CuMg<sub>2</sub>V<sub>2</sub>O<sub>8</sub> in P2<sub>1</sub>/c was studied in r2SCAN+U (remark: the magnetic order is undecided), where its net magnetic moment equals 1.00 μB per formula unit.
NaZnAs in P4/nmm was studied in HSE06, where its net magnetic moment equals 0.00 μB per formula unit.
Within PBE, TiTaO<sub>4</sub> in P2<sub>1</sub>/c (remark: other calculations of this phase find no net moment) is found to have a net magnetic moment of 0.95 μB per formula unit.
Within MS2, rock-salt CrN (remark: not the ground state) is found to have a net magnetic moment of 2.90 μB per formula unit.